## L12 ZrRh3
SCAN results
unit cell volume (4 atoms): 60.47 Å³

## Sr2BiBr [R-3m]
DFT (r2SCAN) results
unit cell volume (hexagonal axes): 456.0 Å³
number of formula units Z: 3

## cubic CoCuAs [F-43m]
DFT (PBEsol) results
unit cell volume: 162.8 Å³
number of formula units Z: 4
volume per atom: 13.57 Å³

## Ni [Fm-3m]
DFT (PBE) results
unit cell volume: 44.13 Å³
number of atoms in the cell: 4

## cubic Tm2CdS4 [Fd-3m]
MACE-MPA-0 (machine-learned potential) results
unit cell volume: 1408 Å³
number of formula units Z: 8

## tetragonal HfTiNbAu [P4mm]
HSEsol results
unit cell volume (Z = 1): 71.27 Å³

## Au4AgIn [C2/m]
PET-MAD-S 1.6 (machine-learned potential) results
unit cell volume: 220.2 Å³
number of atoms in the cell: 12
volume per atom: 18.35 Å³

## orthorhombic TiAl2 [Cmmm]
EAM (force field) results
unit cell volume: 199.3 Å³
number of atoms in the cell: 12
volume per atom: 16.61 Å³

## Li2GeO3 [Cmc21]
DFT (PBE) results
unit cell volume: 265.2 Å³
number of formula units Z: 4
volume per atom: 11.05 Å³

## triclinic Ca5Mn2O4(OH)8 [P-1]
r²SCAN+U+rVV10 results
unit cell volume (Z = 1): 294.0 Å³

## tetragonal Ta8Co2AlGa [P422]
DFT (PBEsol) results
unit cell volume: 191.9 Å³
number of formula units Z: 1
volume per atom: 15.99 Å³

## monoclinic BaBiSe3 [C2/m]
DFT-LDA results
unit cell volume: 656.6 Å³
number of atoms in the cell: 20